DFT results

At the r²SCAN level, ScAsO3 in R3m shows a rms displacement at 298 K (Sc, c) of 0.082 Å, a rms displacement at 298 K (Sc, perpendicular to c) of 0.082 Å, a rms displacement at 298 K (As, c) of 0.081 Å, a rms displacement at 298 K (As, perpendicular to c) of 0.097 Å, a rms displacement at 298 K (O, c) of 0.100 Å and a rms displacement at 298 K (O, perpendicular to c) of 0.104 Å.

At the r²SCAN level, CaPdZn in P-62m shows a width of hyperbolic range of 0.00 eV and a mean interband ε2 from 800 to 2500 nm of 43.

At the r²SCAN level, La2MgSiO6 in R-3 shows a formation energy of -3.45 eV per atom.

At the r²SCAN+rVV10 level, SbSe2 in C2/m (NM calculation) shows a calculated least direct gap of 0.33 eV.

According to r²SCAN+rVV10, Ge2Sb2Se5 in P-3m1 has a vibrational free energy (50 K) of 20 meV/atom, a vibrational free energy (100 K) of 13 meV/atom, a vibrational free energy (200 K) of -14 meV/atom, a vibrational free energy (298 K) of -54 meV/atom, a vibrational free energy (600 K) of -218 meV/atom and a vibrational free energy (1000 K) of -496 meV/atom.

According to r²SCAN, La2NiAg in P2_1/m has a mean Bader basin volume (La) of 25.3 Å³, a mean Bader basin volume (Ni) of 23.3 Å³ and a mean Bader basin volume (Ag) of 29.6 Å³.

According to HSE06 with spin–orbit coupling, In4SnS8 in R3m has a undoped conductivity over relaxation time (900 K) of 0.0081 ×10¹⁸ per Ω m s.

According to r²SCAN, potassium gallium sulfate (KGa(SO4)2) in C2/m has an energy above hull of 0.0 meV/atom, a cohesive energy of 4.47 eV/atom and a density of 3.12 g/cm³.

According to r²SCANh, ZnAl2O4 spinel in Fd-3m (remark: the highest of several) has a LO phonon at Γ of 844 cm⁻¹.

According to r²SCAN+rVV10, TlAcSe2 in R-3m has a mean Bader charge (Tl) of 0.55 e, a mean Bader charge (Ac) of 1.99 e and a mean Bader charge (Se) of -1.27 e.

According to r²SCAN+rVV10, C12H12Cu3N8 in P-1 has a formation energy of 0.02 eV per atom.

According to r²SCAN+rVV10, C29H33BNO2P in P1 has a gap slope with pressure of -112 meV/GPa, a calculated gap slope with log volume of 1.21 eV, a calculated least direct gap slope with log volume of 0.87 eV and a hydrostatic bulk modulus of 10.8 GPa.

At the LAK level, Ga3Al2P4Sb in R3m shows an onset of strong absorption (10 per μm) of 2.801 eV, a reflectance at 589 nm of 29.49 %, a refractive index at 589 nm of 3.376, an extinction coefficient at 589 nm of 0.054, a refractive index at 193 nm of 1.606 and an extinction coefficient at 193 nm of 2.679.

At the r²SCAN level, Sc2TeS in P6_3/mmc shows a nearest neighbours (Sc–S) of 2.59 Å and a nearest neighbours (Sc–Te) of 2.96 Å.

According to r²SCAN+rVV10, MnRhSe2 in Pmm2 has an elastic constant (C44) of 13.0 GPa, an elastic constant (C55) of 14.3 GPa and an elastic constant (C66) of 45.7 GPa.

At the r²SCAN level, TaMoC in P3m1 shows a states at Fermi level with spin-orbit coupling of 0.34 per eV per atom.

According to MACE-MPA-0+D3(BJ) (machine-learned potential), C4H9NO4Se in Pc (under an applied pressure of 4 GPa) has a volume of 8.8 Å³ per atom.

According to r²SCAN+U, CrSnVO6 in P4_2nm (600 K) has a lattice thermal conductivity (a) of 4.0 W/(m K), a lattice thermal conductivity (b) of 4.0 W/(m K) and a lattice thermal conductivity (c) of 4.3 W/(m K).

At the r²SCAN+U and HSE06 level, MnGeTeO6 in P312 shows a static dielectric constant of 10.8.

At the HSE06 level, HgCd2O2Cl2 in C2/m shows a calculated least direct gap of 2.97 eV, a calculated band gap with spin-orbit coupling of 2.84 eV and a calculated least direct gap with spin-orbit coupling of 2.98 eV.

According to r²SCAN, YAm5N6 in C2/m has a states at the Fermi level per eV per atom of its element (Y 4d) of 0.18, a states at the Fermi level per eV per atom of its element (Am 6d) of 0.18, a states at the Fermi level per eV per atom of its element (Am 5f) of 1.55 and a states at the Fermi level per eV per atom of its element (N 2p) of 0.15.

At the r²SCAN+U shifted to the HSE06 gap level, Rb2LiCoF6 in Immm shows a refractive index at long wavelengths of 1.54, an electronic permittivity of 2.37, a refractive index at 589 nm of 1.56, a Abbe number of 40, an onset of direct absorption at 1 per μm of 4.27 eV and a calculated onset above band gap of 0.21 eV.

At the r²SCAN+rVV10 level, LiIn2NpCl6 in C2/m shows a nearest neighbours (Li–Cl) of 2.51 Å, a nearest neighbours (Np–Cl) of 2.71 Å and a nearest neighbours (In–Cl) of 3.10 Å.

According to r²SCAN+rVV10, NaAgPuCl6 in P-31c has a magnetisation of 0.20 T.